First-principles data

## ZnAlAsS in R3m, No. 160, aluminum-site magnesium (MgAl), in the growth limit that most favours this defect
r2SCAN with HSE06 band edges results
formation energy with Fermi level at valence band top (charge 0): 2.06 eV
formation energy with Fermi level at valence band top (charge -1): 2.23 eV

## Ca<sub>2</sub>Sb<sub>2</sub>S<sub>5</sub> in P2<sub>1</sub>/c, No. 14, calcium on the antimony site (CaSb), 4e site at (0.38, 0.66, 0.95), most favorable growth conditions for the defect
r2SCAN+rVV10 with HSE06 band edges results
remark: further charges may be stable
formation energy with Fermi level at valence band top (charge +1): 0.98 eV
formation energy with Fermi level at valence band top (charge -1): 1.69 eV

## chalcopyrite-ordered Ga<sub>2</sub>SbAs, missing arsenic atom (VAs), in the growth limit that most favours this defect
r2SCAN+rVV10 with HSE06 band edges results
formation energy with Fermi level at valence band top (charge +1): 2.06 eV
formation energy with Fermi level at valence band top (charge 0): 2.54 eV
formation energy with Fermi level at valence band top (charge -1): 2.58 eV
formation energy with Fermi level at valence band top (charge -2): 3.67 eV
formation energy with Fermi level at valence band top (charge -3): 4.75 eV

## Sn<sub>3</sub>O<sub>4</sub> (tritin tetroxide) in P4<sub>2</sub>/mbc, No. 135, oxygen-site nitrogen (NO), Wyckoff position 8h (0.1, 0.62, 0), at the chemical potential limit most favourable to the defect
r2SCAN with HSE06 band edges results
remark: further charges may be stable
formation energy with Fermi level at valence band top (charge 0): 1.88 eV
formation energy with Fermi level at valence band top (charge -1): 2.58 eV

## La<sub>6</sub>MoO<sub>12</sub> in R-3, No. 148, molybdenum on the lanthanum site (MoLa), in the growth limit that most favours this defect
r2SCAN with HSE06 band edges results
remark: further charges may be stable
formation energy with Fermi level at valence band top (charge +3): -6.83 eV
formation energy with Fermi level at valence band top (charge +2): -3.98 eV

## Na4Pt3TiO8 in C2/m, Cl on O's site, site 8j at 0.04 0.26 0.32, in the growth that favours it most
r2SCAN with HSE06 band edges results
formation energy with Fermi level at valence band top (charge +1): 1.61 eV

## Ge<sub>3</sub>O<sub>4</sub> in P4<sub>2</sub>/mbc, No. 135, oxygen-site sulfur (SO), 8g site at (0.33, 0.83, 0.25), under growth conditions most favorable to the defect
r2SCAN with HSE06 band edges results
remark: further charges may be stable
formation energy with Fermi level at valence band top (charge 0): 1.38 eV
formation energy with Fermi level at valence band top (charge -2): 7.06 eV

## SrZr(PO<sub>4</sub>)<sub>2</sub> in P-1, No. 2, oxygen interstitial (O<sub>i</sub>), in the growth limit that most favours this defect
r2SCAN with HSE06 band edges results
formation energy with Fermi level at valence band top (charge +1): 1.42 eV
formation energy with Fermi level at valence band top (charge 0): 3.07 eV
formation energy with Fermi level at valence band top (charge -1): 6.58 eV
formation energy with Fermi level at valence band top (charge -2): 9.58 eV

## Ba<sub>3</sub>P<sub>6</sub>O<sub>6</sub>N<sub>8</sub> in P-3, No. 147, nitrogen-site sulfur (SN), 6g site (0.02, 0.33, 0.4), chemical potentials set by the decomposition products
r2SCAN with HSE06 band edges results
formation energy with Fermi level at valence band top (charge +1): 0.37 eV
formation energy with Fermi level at valence band top (charge 0): 4.10 eV
formation energy with Fermi level at valence band top (charge -1): 7.61 eV
formation energy with Fermi level at valence band top (charge -2): 11.61 eV
formation energy with Fermi level at valence band top (charge -3): 16.41 eV

## In<sub>2</sub>(CN<sub>2</sub>)<sub>3</sub> in R-3c, No. 167, nitrogen-site oxygen (ON), host decomposition products as atomic reservoirs
r2SCAN with HSE06 band edges results
remark: further charges may be stable
formation energy with Fermi level at valence band top (charge +1): -0.68 eV
formation energy with Fermi level at valence band top (charge -1): 5.53 eV

## CsSbPo<sub>2</sub> in P2<sub>1</sub>/c, No. 14, antimony-site aluminum (AlSb), in the growth limit that most favours this defect
r2SCAN+rVV10 with HSE06 band edges results
formation energy with Fermi level at valence band top (charge +2): 0.04 eV
formation energy with Fermi level at valence band top (charge +1): 0.56 eV
formation energy with Fermi level at valence band top (charge 0): 0.46 eV
formation energy with Fermi level at valence band top (charge -1): 1.48 eV
formation energy with Fermi level at valence band top (charge -2): 2.31 eV

## Ga<sub>2</sub>Te<sub>3</sub> (gallium(III) telluride) in Cc, No. 9, gallium-site manganese (MnGa), 4a site (0, 0.09, 0), most favorable growth conditions for the defect
r2SCAN+rVV10 with HSE06 band edges results
remark: further charges may be stable
formation energy with Fermi level at valence band top (charge -2): 2.59 eV

## Sr<sub>2</sub>GaNbO<sub>6</sub> in I4/m, No. 87, missing oxygen atom (VO), 4e site at (0, 0, 0.25), most favorable growth conditions for the defect
r2SCAN with HSE06 band edges results
remark: further charges may be stable
formation energy with Fermi level at valence band top (charge -4): 21.01 eV

## MgGa<sub>2</sub>GeN<sub>4</sub> in I-42m, No. 121, gallium-site silicon (SiGa), in the growth limit that most favours this defect
r2SCAN with HSE06 band edges results
formation energy with Fermi level at valence band top (charge +1): -1.26 eV
formation energy with Fermi level at valence band top (charge 0): 2.13 eV

## Rb<sub>4</sub>Th<sub>2</sub>(P<sub>2</sub>Se<sub>6</sub>)<sub>3</sub> in P-1, No. 2, selenium-site fluorine (FSe), Wyckoff 2i, x = 0.27, y = 0.03, z = 0.98, growth conditions giving the defect its lowest formation energy
r2SCAN+rVV10 with HSE06 band edges results
formation energy with Fermi level at valence band top (charge +1): 0.42 eV
formation energy with Fermi level at valence band top (charge -1): 3.05 eV

## Rb<sub>2</sub>(OH)Br in P2<sub>1</sub>/m, No. 11, oxygen-site chlorine (ClO), in the growth limit that most favours this defect
r2SCAN+rVV10 with HSE06 band edges results
formation energy with Fermi level at valence band top (charge +1): 0.22 eV
formation energy with Fermi level at valence band top (charge 0): 3.54 eV
formation energy with Fermi level at valence band top (charge -1): 7.17 eV

## Sr<sub>7</sub>GeN<sub>6</sub> in Pbcn, No. 60, germanium on the nitrogen site (GeN), Wyckoff position 8d at (0.04, 0.4, 0.36), chemical potentials set by the host's decomposition phases
r2SCAN with HSE06 band edges results
remark: further charges may be stable
formation energy with Fermi level at valence band top (charge +1): 1.61 eV
formation energy with Fermi level at valence band top (charge 0): 2.55 eV
formation energy with Fermi level at valence band top (charge -1): 4.06 eV

## Rb<sub>2</sub>GeS<sub>3</sub> in C2/m, No. 12, sulfur-site phosphorus (PS), 4g site at (0, 0.26, 0), under growth conditions most favorable to the defect
r2SCAN+rVV10 with HSE06 band edges results
formation energy with Fermi level at valence band top (charge +1): -0.01 eV
formation energy with Fermi level at valence band top (charge 0): 1.23 eV
formation energy with Fermi level at valence band top (charge -1): 2.97 eV

## TbPO<sub>4</sub> (terbium phosphate) in I4<sub>1</sub>/amd, No. 141, oxygen-site sulfur (SO), in the growth limit that most favours this defect
r2SCAN with HSE06 band edges results
remark: further charges may be stable
formation energy with Fermi level at valence band top (charge -2): 14.34 eV

## Zn<sub>3</sub>TeSe<sub>2</sub> in Cc, No. 9, tellurium-site fluorine (FTe), in the growth limit that most favours this defect
r2SCAN+rVV10 with HSE06 band edges results
formation energy with Fermi level at valence band top (charge +1): 0.36 eV
formation energy with Fermi level at valence band top (charge 0): 2.46 eV
formation energy with Fermi level at valence band top (charge -1): 3.50 eV

## Ba<sub>5</sub>SrO<sub>6</sub> in C2/m, No. 12, strontium-site lanthanum (LaSr), in the growth limit that most favours this defect
r2SCAN with HSE06 band edges results
remark: Its formation energy is below zero at every Fermi level, so either the crystal takes up this defect in bulk, or a competing phase that would limit it isn't listed
formation energy with Fermi level at valence band top (charge +1): -3.61 eV
formation energy with Fermi level at valence band top (charge 0): -0.13 eV

## CdZn<sub>7</sub>Se<sub>8</sub> in F-43m, No. 216, cadmium-site lithium (LiCd), in the growth limit that most favours this defect
r2SCAN with HSE06 band edges results
formation energy with Fermi level at valence band top (charge +1): 1.05 eV
formation energy with Fermi level at valence band top (charge 0): 0.89 eV
formation energy with Fermi level at valence band top (charge -1): 1.01 eV

## SrP<sub>2</sub> in P2<sub>1</sub>/c, No. 14, phosphorus-site nitrogen (NP), 4e site at (0.29, 0.63, 0.93), most favorable growth conditions for the defect
r2SCAN with HSE06 band edges results
formation energy with Fermi level at valence band top (charge +1): 1.46 eV
formation energy with Fermi level at valence band top (charge 0): 1.56 eV
formation energy with Fermi level at valence band top (charge -1): 3.29 eV
formation energy with Fermi level at valence band top (charge -2): 4.40 eV

## Cd3BeS4 in I-42m, S on Cd's site, site 2a at 0 0 0, in the growth that favours it most
r2SCAN with HSE06 band edges results
remark: further charges may be stable
formation energy with Fermi level at valence band top (charge -2): 5.59 eV

## Ge2SiAs3 in C2/m, O on As's site, site 4i at 0.34 0 0.33, in the growth that favours it most
r2SCAN+rVV10 with HSE06 band edges results
formation energy with Fermi level at valence band top (charge +1): 2.77 eV
formation energy with Fermi level at valence band top (charge 0): 2.94 eV
formation energy with Fermi level at valence band top (charge -1): 3.39 eV

## YScSe<sub>3</sub> in C2/m, No. 12, scandium-site magnesium (MgSc), Wyckoff position 2d (0, 0.5, 0.5), growth conditions most favorable for the defect
r2SCAN+rVV10 with HSE06 band edges results
formation energy with Fermi level at valence band top (charge 0): 0.92 eV
formation energy with Fermi level at valence band top (charge -1): 0.93 eV

## UO<sub>2</sub>Cl<sub>2</sub> (uranyl chloride) in Pnma, No. 62, chlorine-site sulfur (SCl), host decomposition products as atomic reservoirs
r2SCAN with HSE06 band edges results
formation energy with Fermi level at valence band top (charge +1): 0.70 eV
formation energy with Fermi level at valence band top (charge 0): 2.69 eV
formation energy with Fermi level at valence band top (charge -1): 4.80 eV

## MgCd<sub>3</sub>O<sub>4</sub> in P-43m, No. 215, cadmium-site thulium (TmCd), in the growth limit that most favours this defect
r2SCAN with HSE06 band edges results
formation energy with Fermi level at valence band top (charge +1): -1.89 eV
formation energy with Fermi level at valence band top (charge 0): -0.09 eV

## marcasite-type ruthenium diphosphide in Pnnm, No. 58, phosphorus-site arsenic (AsP), in the growth limit that most favours this defect
r2SCAN with HSE06 band edges results
formation energy with Fermi level at valence band top (charge +2): 1.00 eV
formation energy with Fermi level at valence band top (charge 0): 0.10 eV

## ZrF4 in P21/c, S on F's site, site 4e at 0.14 0.66 0.52, in the growth that favours it most
r2SCAN with HSE06 band edges results
remark: further charges may be stable
formation energy with Fermi level at valence band top (charge +3): -7.32 eV
formation energy with Fermi level at valence band top (charge +2): -4.26 eV
formation energy with Fermi level at valence band top (charge +1): -1.04 eV
formation energy with Fermi level at valence band top (charge 0): 2.56 eV
formation energy with Fermi level at valence band top (charge -1): 7.69 eV

## Ca<sub>6</sub>Bi<sub>2</sub>AsP in P2<sub>1</sub>/c, No. 14, bismuth on the phosphorus site (BiP), in the growth limit that most favours this defect
r2SCAN+rVV10 with HSE06 band edges results
formation energy with Fermi level at valence band top (charge +2): 0.86 eV
formation energy with Fermi level at valence band top (charge +1): 0.73 eV
formation energy with Fermi level at valence band top (charge 0): 0.91 eV
formation energy with Fermi level at valence band top (charge -2): 4.43 eV

## BiCuPtS3 in P212121, F on S's site, site 4a at 0.24 0.13 0.91, in the growth that favours it most
r2SCAN with HSE06 band edges results
formation energy with Fermi level at valence band top (charge +1): 0.67 eV
formation energy with Fermi level at valence band top (charge 0): 1.77 eV
formation energy with Fermi level at valence band top (charge -1): 2.53 eV